Calculated properties

2D heterostructure PtS2/InSe | HSE06 with r²SCAN's spin-orbit shift | calculated band gap of InSe: 2.388 eV | calculated band gap of PtS2: 2.621 eV
2D heterostructure Mo0.5W0.5Se2/PtS2 | HSE06 with r²SCAN's spin-orbit shift | calculated band gap of PtS2: 2.62 eV | calculated band gap of Mo0.5W0.5Se2: 1.76 eV
BN on InSe | HSE06 with r²SCAN's spin-orbit shift | calculated band gap of InSe: 2.39 eV | calculated band gap of BN: 5.65 eV
2D heterostructure Mo0.5W0.5Te2/ZrNCl | HSE06 with r²SCAN's spin-orbit shift | calculated band gap of ZrNCl: 2.88 eV | calculated band gap of Mo0.5W0.5Te2: 1.29 eV
2D heterostructure PtTeS/GaSe | HSE06 with r²SCAN's spin-orbit shift | calculated band gap of GaSe: 2.983 eV | calculated band gap of PtTeS: 1.230 eV
ZrSe2 on Mo0.5W0.5S2 | HSE06 with r²SCAN's spin-orbit shift | calculated band gap of Mo0.5W0.5S2: 2.05 eV | calculated band gap of ZrSe2: 1.08 eV
2D heterostructure arsenene/Sb2Te3 | HSE06 with r²SCAN's spin-orbit shift | calculated band gap of Sb2Te3: 0.718 eV | calculated band gap of arsenene: 2.117 eV
2D heterostructure In2Se3-oct/SnSb2Te4 | HSE06 with r²SCAN's spin-orbit shift (remark: unreliable, as it has next to no gap) | calculated band gap of SnSb2Te4: 0.585 eV | calculated band gap of In2Se3-oct: 1.50 eV